{"formula": "SrCo(PO4)2", "sg": "R-3", "xc": "r²SCAN+U", "volume [Å³/atom]": 11.3}
{"formula": "HoCuSb₂", "sg": "P4/nmm", "xc": "r2SCAN meta-GGA", "electron phonon coupling lambda": 0.42, "three lowest branches share of lambda [%]": 30, "superconducting temperature without 4f moments [K]": 0.21, "superconducting temperature anisotropic without 4f moments [K]": 0.34, "superconducting temperature by McMillan's formula without 4f moments [K]": 0.26, "superconducting temperature by Allen and Dynes formula without 4f moments [K]": 0.27}